Simulation summary

r2SCAN+D4 run on AgHg2Xe2I5 (space group #1) finished: conventional cell volume = 906.6 Å³, number of atoms in the cell = 20, volume per atom = 45.33 Å³
LDA run on NaCl-type ScAs finished: conventional cell volume = 153.8 Å³, number of formula units Z = 4
PET-OMat-S (machine-learned potential) run on NdIr2Ge2 (space group P4/nmm) finished: conventional cell volume = 186.3 Å³, number of atoms in the cell = 10
LDA run on Ga3AlN3As (space group #6) finished: conventional cell volume (8 atoms) = 107.6 Å³
r2SCAN run on HfSn2O6 (space group #162) finished: conventional cell volume (9 atoms) = 108.8 Å³
PET-MAD-S 1.6 (machine-learned potential) run on Ba3Sr2Al9 (space group #160) finished: conventional cell volume (hexagonal axes, Z = 3) = 1133 Å³
PET-OMAD-S (machine-learned potential) run on In2AlP3 (space group #156) finished: conventional cell volume = 284.1 Å³, number of formula units Z = 2
r2SCAN run on monoclinic Nb6C5 finished: conventional cell volume = 268.9 Å³, number of formula units Z = 2
r2SCAN+rVV10 run on Li2CuVS4 (space group #111) finished: conventional cell volume (8 atoms) = 166.1 Å³
PET-OMat-S (machine-learned potential) run on LaFe2Zn2C (space group #123) finished: conventional cell volume = 87.66 Å³, number of atoms in the cell = 6
rVV10 run on C20H12I2N4O4 (space group Cc) finished: conventional cell volume = 1952 Å³, number of atoms in the cell = 168, volume per atom = 11.62 Å³
r2SCAN run on WMo (space group #227) finished: conventional cell volume = 252.3 Å³, number of atoms in the cell = 16
HSE06 run on Sr2ZrPbO6 (space group #51) finished: conventional cell volume = 283.5 Å³, number of formula units Z = 2, volume per atom = 14.17 Å³
PBEsol+D3(BJ) run on MgO (space group Fm-3m) finished: conventional cell volume (Z = 4) = 73.08 Å³
PBEsol run on Mo2Ru3Ni (space group P3m1) finished: conventional cell volume (6 atoms) = 81.49 Å³
PET-MAD-S 1.6+D3(BJ) (machine-learned potential) run on MgZnSi2P4 (space group #82) finished: conventional cell volume = 314.9 Å³, number of atoms in the cell = 16, volume per atom = 19.68 Å³
LDA run on rock-salt LaSe finished: conventional cell volume (8 atoms) = 213.4 Å³
GFN1-xTB (tight binding) run on Si4Ge3Sn (space group Cm) finished: conventional cell volume = 380.9 Å³, number of formula units Z = 2
PBEsol run on KYHf2O6 (space group #38) finished: conventional cell volume (Z = 2) = 275.2 Å³, volume per atom = 13.76 Å³
PET-MAD-S 1.6 (machine-learned potential) run on SnGeSi6C8 (space group #8) finished: conventional cell volume (32 atoms) = 360.0 Å³
r2SCAN run on Ba2SrMg (space group P4/mmm) finished: conventional cell volume = 209.3 Å³, number of formula units Z = 1
PET-OMat-S (machine-learned potential) run on Ti3Mo2Rh (space group #123) finished: conventional cell volume = 92.95 Å³, number of atoms in the cell = 6
LDA run on S (space group #51) finished: conventional cell volume = 67.96 Å³, number of atoms in the cell = 4
PBE+D3(BJ) run on β-LiAl (space group #227) finished: conventional cell volume = 242.2 Å³, number of formula units Z = 8